LDA predicts that CdCl2-type Cl₂Co has a unit cell volume (hexagonal axes, Z = 3) of 162.4 Å³.
r2SCAN gives B₇Mg₁₀Sn₃ (P3̄, No. 147) a unit-cell volume (40 atoms) of 732.0 Å³ and a volume per atom of 18.30 Å³.
HISS+SOC predicts that Cd3InGa2Sb3S3 (Cm) has a unit cell volume of 665.4 Å³, a number of atoms in the cell of 24 and a volume per atom of 27.73 Å³.
PBEsol gives AlCoU (P6̄2m, No. 189) a unit cell volume of 143.1 Å³ and a number of formula units Z of 3.
r2SCAN predicts that Hf₃N₄Y (Cmmm, No. 65) has a unit cell volume of 194.9 Å³ and a number of atoms in the cell of 16.
PBE predicts that Sn₃Y₄ (I4̄3d, No. 220) has a unit cell volume of 805.8 Å³ and a number of formula units Z of 4.
r2SCAN gives Cu3In (Pm-3m) a volume of the unit cell (4 atoms) of 55.44 Å³ and a volume per atom of 13.86 Å³.
r2SCAN predicts that IrLa₄Mg₆Sn₆ (Im3̄m, No. 229) has a unit-cell volume (34 atoms) of 851.4 Å³.
r2SCAN+rVV10 predicts that Sc4GeTe7 (P-3m1) has a unit cell volume of 355.3 Å³ and a number of atoms in the cell of 12.
r2SCAN gives Ba₃Fe₂O₉Pb (P3̄m1, No. 164) (remark: not the ground state) a volume of the unit cell (Z = 1) of 199.5 Å³.
r2SCAN gives PtSr₂Zn (P2₁/m, No. 11) a unit cell volume (Z = 2) of 228.7 Å³ and a volume per atom of 28.59 Å³.
PBEsol predicts that Al₃P₂Sb (Imm2, No. 44) has a volume of the unit cell (12 atoms) of 276.6 Å³.
r2SCAN gives Sr2Mo4SiGe3C2 (I4mm) a volume of the unit cell of 409.3 Å³ and a number of atoms in the cell of 24.
PET-OMat-S (machine-learned potential) predicts that TaNbAl6 (C2/m) has a unit cell volume of 256.2 Å³, a number of atoms in the cell of 16 and a volume per atom of 16.02 Å³.
r2SCAN predicts that Co2GaAl (Fm-3m) has a unit cell volume of 184.3 Å³ and a number of formula units Z of 4.
r2SCAN+rVV10 gives Sr3Sc2O5Cl2 (I4/mmm) a unit cell volume of 393.6 Å³, a number of formula units Z of 2 and a volume per atom of 16.40 Å³.
optB88-vdW gives NNaSr (Cmcm, No. 63) a volume of the conventional unit cell (12 atoms) of 218.7 Å³.
rVV10 gives O'3-NaNiO2 (C2/m) a unit cell volume of 81.84 Å³, a number of atoms in the cell of 8 and a volume per atom of 10.23 Å³.
LDA gives LiGa (Fd-3m) a cell volume V (Z = 8) of 224.4 Å³.
AM05 predicts that chalcopyrite CuGaSe₂ (I4̄2d, No. 122) has a cell volume V (16 atoms) of 346.2 Å³.
SevenNet-0 (machine-learned potential) predicts that O₇Pb₃Si₂ (R3̄c, No. 167) has a unit-cell volume (hexagonal axes) of 3710 Å³ and a number of formula units Z of 18.
r2SCAN+U gives LiMnPO4 (Cc) a volume of the conventional unit cell (Z = 4) of 351.4 Å³ and a volume per atom of 12.55 Å³.
LDA gives Mg₃Mn (Pm3̄m, No. 221) a unit cell volume (4 atoms) of 72.10 Å³.
MACE-MPA-0 (machine-learned potential) predicts that O₂Si (Fddd, No. 70) has a unit cell volume (48 atoms) of 672.7 Å³.